1. monoclinic C8H7BrO4 (P21/c): r²SCAN+rVV10 C–H nearest-neighbor distance 1.08 Å, C–O nearest-neighbor distance 1.20 Å, minimum C–C interatomic distance 1.35 Å, C–Br nearest-neighbor distance 1.85 Å
2. Sr3Al2O6 (I4/mmm): r²SCAN u_rms,∥c(Sr, 298 K) 0.068 Å, u_rms of Sr perpendicular to c at 298 K 0.070 Å, u_rms,∥c(Al, 298 K) 0.060 Å, u_rms of Al perpendicular to c at 298 K 0.062 Å, u_rms,∥c(O, 298 K) 0.080 Å, u_rms of O perpendicular to c at 298 K 0.076 Å